Simulation summary

Co$_4$IrMn [#216] by SevenNet-l3i5 (machine-learned potential) (remark: without LO-TO splitting) → maximum zone-center phonon frequency (no LO-TO splitting) 485 cm^-1
Ag3Bi [Pmmn] by r2SCAN meta-GGA (remark: metallic, and in good metals electrons carry most of the heat) → Pugh's ductility index (B/G) 4.69, P-wave velocity V$_P$ 3.00 km/s, shear sound velocity 1.22 km/s, mean sound velocity v$_m$ 1.38 km/s, Debye temperature θ$_D$ 150 K, κ$_L$,min 0.40 W/(m K)
VAlCa$_2$O$_5$ [#8], temp. 300 K by r²SCAN+U → percentage ratio of third-order to harmonic forces under classical thermal sampling 15, four-phonon percentage of the total scattering rate of heat-carrying phonons 11, coherence contribution to lattice thermal conductivity in percent 18
UAsTe [#139] by r2SCAN meta-GGA → density of states at the Fermi level with spin-orbit coupling 0.74 per eV per atom
Mn$_5$NbTi$_4$ [#123] by r2SCAN meta-GGA → magnetic moment 0.38 μB/atom
Zn$_5$CuY$_6$ [#71] by r2SCAN meta-GGA → spectral position of the reflectivity minimum 400 nm, reflectance R(λ$_{dip}$) 44 %
ScCoTlF$_6$ [#12] by r²SCAN+U → average Bader volume of Tl 34.5 Å^3, average Bader volume of Co 9.1 Å^3, average Bader volume of Sc 8.1 Å^3, average Bader volume of F 15.4 Å^3
CaNaOF [#123] by r2SCAN meta-GGA → distance to the convex hull 57 meV atom⁻¹, E$_{coh}$ per atom 4.75 eV atom⁻¹, density 3.10 g/cc